First-principles data

| formula | space group | method | result |
|---|---|---|---|
| TiSi5O12 | I-4m2 | DFT (r2SCAN) | unit cell volume (36 atoms) 762.5 Å³ |
| K2BaBi2 | R-3m | HSE06+D3 | unit cell volume (hexagonal axes) 552.2 Å³; number of atoms in the cell 15 |
| YMgPt4B4 | C2 | DFT (r2SCAN) | unit cell volume 280.8 Å³; number of atoms in the cell 20 |
| CrNi2Ru | Pmmn | DFT (r2SCAN) | unit cell volume 94.16 Å³; number of formula units Z 2 |
| VNi6Sn | P4/mmm | DFT (r2SCAN) | unit cell volume (Z = 1) 93.65 Å³; volume per atom 11.71 Å³ |
| GdPaO4 | R-3m | DFT (r2SCAN) | unit cell volume (hexagonal axes, Z = 3) 238.9 Å³; volume per atom 13.27 Å³ |
| ZnHg3S4 | P-43m | Stillinger-Weber (force field) | unit cell volume 190.1 Å³; number of atoms in the cell 8 |
| HfPtGe | Pnma | DFT (r2SCAN) | unit cell volume 201.5 Å³; number of atoms in the cell 12 |
| MoCrCoP3 | P63mc | DFT (r2SCAN) | unit cell volume (Z = 2) 153.7 Å³ |
| Ge3Si8C | P3m1 | DFT (PBEsol) | unit cell volume 228.5 Å³; number of formula units Z 1; volume per atom 19.04 Å³ |
| AgLi2LaBi2 | P-3m1 | MACE-MPA-0 (machine-learned potential) | unit cell volume (Z = 1) 146.7 Å³; volume per atom 24.46 Å³ |
| Li2EuGeS4 | I-42m | revPBE+D3 | unit cell volume (Z = 2) 309.0 Å³ |